Computed values

| Formula | Symmetry | Theory | Magnetization M [μB/atom] |
|---|---|---|---|
| LiHfCuP2 | P3m1 | DFT-LDA | 0.00 |